First-principles data

* BrCd2I3 (space group Pmm2): r2SCAN+rVV10 volume 38.5 Å³/atom
* Cu(111) on Al2O3(11−20) (corundum structure): r2SCAN+rVV10 (remark: this method failed a lab check: a work of adhesion's change between two substrates) work of separation 1.09 J/m², work of adhesion (at most twice the metal's surface energy) 1.09 J/m², contact angle 114 degrees; vs measured: Cu on Al2O3 (α): work of adhesion = 0.475 J/m² (solid metal, hydrogen atmosphere, high temperature, contact angle)
* AlNb4Sb2 (space group I4/mcm), temperature: 1600: PET-MAD corrected by r2SCAN, by classical dynamics mean linear thermal expansion from 300 K to 1600 K in dynamics under a potential corrected by DFT 9.0 10⁻⁶/K
* CaO8SrU2 (space group P2/m): DFT-r2SCAN shear modulus 60 GPa, Young's modulus 160 GPa
* C14H14MnN10 (space group P-1): r2SCAN+rVV10 nearest neighbours (C–H) 1.08 Å, nearest neighbours (N–N) 1.15 Å, nearest neighbours (C–N) 1.29 Å, nearest neighbours (C–C) 1.38 Å, nearest neighbours (Mn–N) 2.16 Å
* Sr2MnS3 (space group Pnma): DFT-r2SCAN energy above hull 21 meV/atom, cohesive energy 4.61 eV/atom, density 3.75 g/cm³
* AgCuPd2 (space group P4/mmm): DFT-r2SCAN states at the Fermi level 0.45 per eV per atom
* Al substituting for Si at the Ti5Si3(10-11)/Si(001) interface, 1.69×10¹⁴/cm²: DFT-r2SCAN (remark: another sort of site lies lower; a nearly equal site gives another shift; the contact is strongly strained; an idealized interface; this method failed its lab check) energy relative to the main interface site (in place of Si, in the interior of Ti5Si3) 1.72 eV
* Li2BaPaF8 (space group I-4): DFT-r2SCAN volume 14.3 Å³/atom
* Al2SSe2 (space group C2/m): r2SCAN+rVV10 electrons per atom (filled shells, Al 3p) 1.7, electrons per atom (filled shells, Se 4p) 4.6, band centre from the valence band top (filled shells, Se 4p) -2.11 eV, electrons per atom (filled shells, S 3p) 4.7, band centre from the valence band top (filled shells, S 3p) -2.98 eV
* Cu2PdY3 (space group P4/mmm): DFT-r2SCAN lattice constant a 3.483 Å, lattice constant c 10.40 Å, density 6.583 g/cm³, mean distance to the nearest neighbour 3.008 Å
* Fe3B2 (space group P4/mbm), at 3 GPa: DFT-PBEsol density of states within about 0.2 eV of the Fermi level 0.827 states/eV per atom, spin polarisation near the Fermi level -26.11 %, largest spin moment on one atom 1.783 μB, magnetocrystalline anisotropy (positive for an easy axis) -0.018 meV/atom, magnetocrystalline anisotropy per volume (positive for an easy axis) -0.353 MJ/m³, orbital moment of the most magnetic element 0.035 μB
* GaPt3Zn2 (space group Pmmm), spin-orbit: if heavy: the bands' velocities (r2SCAN, with PBEsol's spin-orbit correction) plasma energy in r2SCAN, with any correction for spin-orbit coupling 6.60 eV
* FHgI (space group P21/m): r2SCAN+rVV10 volume 25.5 Å³/atom
* BeMgP4PbSn (space group Aem2): r2SCANh (remark: doubtful: it includes the strain energy of another functional's geometry) energy relative to the I-4 order 24.19 meV/atom
* CdAlCl4 in bilayer form: r2SCAN+rVV10 work of separation 0.168 J/m², shear stiffness 7.6 GPa/nm, gap between the layers' outermost nuclei 3.055 Å